Simulation summary

Within EAM (force field), AlCu (No. 166) is found to have a unit-cell volume (hexagonal axes) of 77.90 Å³, a number of atoms in the cell of 6 and a volume per atom of 12.98 Å³.
Within DFT-PBE, Sn3SiO8 (Pmmm) is found to have a volume of the unit cell of 137.9 Å³, a number of formula units Z of 1 and a volume per atom of 11.49 Å³.